With r²SCAN+rVV10, we obtain for ZrSe2 in P6_3/mmc a mean Bader effective charge Q_B of Zr of 1.98 e and a mean Bader effective charge Q_B of Se of -0.99 e.

With r²SCAN, we obtain for LaPt2GeSb in P21/m a mean Bader effective charge Q_B of La of 1.63 e, a mean Bader effective charge Q_B of Pt of -1.08 e, a mean Bader effective charge Q_B of Ge of 0.25 e and a mean Bader effective charge Q_B of Sb of 0.28 e.

With r²SCAN, we obtain for Co2VIn in P4/mmm a mean Bader effective charge Q_B of Co of -0.59 e, a mean Bader effective charge Q_B of V of 1.01 e and a mean Bader effective charge Q_B of In of 0.17 e.

Calculations on Cs2PdPoO6 in P-3m1 with r²SCAN yield a mean Bader effective charge Q_B of Cs of 0.90 e, a mean Bader effective charge Q_B of Pd of 1.41 e, a mean Bader effective charge Q_B of Po of 2.79 e and a mean Bader effective charge Q_B of O of -1.00 e.